Calculations on CdCl2-type NiCl$_{2}$ [R-3m] with r²SCAN+U+rVV10 yield a conduction-band effective mass parallel to the ab plane of 2.8 mₑ.
With r²SCAN, we obtain for orthorhombic BaCuO$_{2}$Cl [Cmcm] an effective electron mass in the c direction of 0.91 mₑ and an electron effective mass along a of 2.2 mₑ.